Calculated properties

SevenNet-0 (machine-learned potential) gives ScGaO3 in R3c a cell volume (hexagonal axes, Z = 6) of 329.4 Å³.
hybrid DFT (HSE06) predicts that NiWO4 in P2/c has a volume of the unit cell of 128.3 Å³, a number of atoms in the cell of 12 and a volume per atom of 10.69 Å³.
DFT (r2SCAN) predicts that FePt in P4/nmm (remark: doubtful: it relaxed to a cell whose proportions differ from the given one's by over 8%) has a cell volume of 55.62 Å³ and a number of atoms in the cell of 4.
PET-OMat-S (machine-learned potential) gives TiRu3Al5 in Imm2 a unit cell volume of 306.4 Å³, a number of formula units Z of 2 and a volume per atom of 17.02 Å³.
MACE-MPA-0 (machine-learned potential) predicts that B2 SrCd has a unit cell volume of 67.89 Å³, a number of atoms in the cell of 2 and a volume per atom of 33.95 Å³.
r²SCAN+rVV10 predicts that RbCu2VS4 in Ama2 has a cell volume V (Z = 4) of 708.5 Å³.
DFT (r2SCAN) gives YScS2 in P4/mmm a unit cell volume (4 atoms) of 78.40 Å³.
vdW-DF-cx gives BaAu2ZnGa in I-4m2 a volume of the conventional unit cell (Z = 2) of 223.5 Å³ and a volume per atom of 22.35 Å³.
DFT-LDA predicts that Ta2WTi in Fm-3m has a unit cell volume of 260.3 Å³ and a number of atoms in the cell of 16.
SevenNet-l3i5 (machine-learned potential) predicts that SiO2 in I-4m2 has a unit cell volume of 641.2 Å³ and a number of atoms in the cell of 30.
WC gives LiPdSn2 in Fm-3m a cell volume (16 atoms) of 304.1 Å³.
r²SCANh predicts that YTiTaO6 in P312 has a cell volume (9 atoms) of 111.2 Å³.
DFT (PBEsol) predicts that LaInO in P4/nmm has a cell volume (6 atoms) of 138.5 Å³.
BEEF-vdW predicts that Mg4PdZn2 in R-3m has a cell volume (hexagonal axes) of 407.2 Å³, a number of formula units Z of 3 and a volume per atom of 19.39 Å³.
HSE06+D3 predicts that MgCd4S5 in I-4 has a conventional cell volume (20 atoms) of 478.2 Å³.
r²SCAN+rVV10 predicts that Th(C2O4)2·2H2O in C2/c has a volume of the conventional unit cell of 826.1 Å³ and a number of atoms in the cell of 76.
DFT (r2SCAN) gives InCrTeO6 in P-31c a unit-cell volume of 205.9 Å³, a number of formula units Z of 2 and a volume per atom of 11.44 Å³.
PET-OMat-S (machine-learned potential) predicts that Fe3CoPdMn in P3m1 has a unit cell volume of 75.20 Å³ and a number of formula units Z of 1.
DFT (r2SCAN) gives L12 CuAu3 a conventional cell volume of 64.59 Å³ and a number of formula units Z of 1.
AM05 gives Cs3AsS4 in I-43m a unit-cell volume of 610.5 Å³ and a number of atoms in the cell of 16.
hybrid DFT (HSE06) predicts that HfTi2Fe in Immm has a unit cell volume of 129.4 Å³ and a number of atoms in the cell of 8.
PET-OMAD-S (machine-learned potential) predicts that HfZr2N3 in P-3m1 has a unit cell volume (6 atoms) of 69.87 Å³.
DFT (PBEsol) predicts that LiAl7 in P4/mmm has a cell volume of 129.9 Å³ and a number of atoms in the cell of 8.
r²SCANh predicts that Sr8Sn7TeO24 in P-1 has a volume of the conventional unit cell of 534.4 Å³, a number of formula units Z of 1 and a volume per atom of 13.36 Å³.